First-principles data

optB88-vdW run on GaInO3 II, Ru at the In position, 1 out of 6 finished: total spin magnetic moment of the cell = 1.063 Bohr magnetons, largest single-site spin moment (m_max) = 0.874 Bohr magnetons
DFT-r2SCAN run on La4MnOS6 (space group P63mc) finished: net magnetization = 0.0 μB per atom
r2SCAN+rVV10 with HSE06 band edges run on AsGeS (space group Pnna), Cl at the S position (remark: further charges may be stable) finished: (+1/-1) CTL above the VBM = 1.63 eV, (+1/-1) CTL below the CBM = 0.95 eV
DFT-r2SCAN run on EuAu (space group Cmcm), +0.8% biaxial strain in the (001) plane finished: net magnetization = 3.6 μB per atom
r2SCAN shifted to the HSE06 gap run on Ba3Ir2O9 (space group R-3c) finished: refractive index in the long-wavelength limit = 2.40, electronic part of the relative permittivity (εel) = 5.76, real refractive index (589 nm) = 2.79, Δn(λ → ∞) = 0.095, Δn at 589 nm = 0.434, direct optical absorption onset E_onset at 1 μm⁻¹ = 2.39 eV
DFT-r2SCAN run on Ba3MgO9Pa2 (space group P-3m1) finished: in-plane (ab) electron effective mass = 16 m_e, effective mass of electrons along the crystallographic c axis = 8.9 m_e
r2SCAN+rVV10, from the Fermi surface run on AsTe4Y5 (space group I4/mmm) finished: mean free-carrier plasma frequency ωpl = 3.72 eV
PBEsol+DMFT run on AgF6NiRb2 (space group Fm-3m) finished: maximum long-time d-shell magnetic moment in the paramagnetic phase = 1.780 Bohr magnetons, highest instantaneous on-site magnetic moment of the d electrons = 1.871 Bohr magnetons
DFT-r2SCAN run on Al4Ge9Sr7 (space group Fmm2) finished: ωp = 1.84 eV, root-mean-square Fermi velocity = 3.03 ×10⁵ m/s, ρ0 × λ = 48.1 ×10⁻¹⁶ Ω m², minimum plasma energy ħω_p = 1.05 eV, maximum Drude plasma frequency = 2.48 eV, product of resistivity and electron mean free path along the most favourable axis = 29.9 ×10⁻¹⁶ Ω m²
PET-OMat-S (machine-learned potential) run on Al2InPSb2 (space group Cm) finished: B0 = 52 GPa
DFT-r2SCAN run on Al4Ga2PtY (space group P4/mmm) finished: average interband ε₂ between 800 and 2500 nm = 34
LC-ωPBE run on F (space group R-3m), pressurized to 1 GPa (remark: doubtful: the result may owe much to the strain of another method's geometry) finished: calculated minimum vertical band gap = 11.92 eV
DFT-r2SCAN run on CoFe3(110) slab (space group Cmcm), top layer 2 Fe, then FeCo finished: average surface stress (fxx + fyy)/2 (positive in tension) = 2.0 N/m
PET-OMat-S (machine-learned potential) run on AlCTi2 MAX phase finished: mean atomic volume = 14 Å3/atom
DFT-r2SCAN run on Mg2Cd3Se5 (space group I-4m2), (101) surface finished: γ_surf = 0.5 J m⁻²
DFT-HSE06 run on Pt3Cu (space group I4/mmm) finished: lowest optical phonon frequency at Γ (imaginary shown as negative) = -139.1 1/cm